When orthorhombic MgH2 (magnesium hydride) (space group Pbca) is calculated with DFT (r2SCAN), the average Bader volume of Mg is 5.6 Å³ and the average Bader volume of H is 10.6 Å³.
We ran QSGW on cubic TiRuTe (titanium ruthenium telluride) (space group F-43m) and found that its calculated E_gap is 1.41 eV.